First-principles data

We ran r²SCAN on Li₂KSb (Pmmn) and found that its cell volume V is 220.6 Å³ and its number of atoms in the cell is 8.